First-principles data

DFT-r2SCAN run on orthorhombic Ca₂RhP (Amm2) finished: calculated E_gap = 0.0 eV
DFT-HSE06 run on rhombohedral Ba₈AsP₃Cl₄ (R3̄m) finished: calculated E_gap = 1.8 eV
r2SCAN+D3(BJ)-ATM run on rhombohedral Ti₄C (R3̄m), (101̄1) facet, thickness t = 10.3 Å finished: calculated E_gap = 0.0 eV
DFT-HSE06 run on α-SnF₂ (C2/c) finished: calculated E_gap = 3.9 eV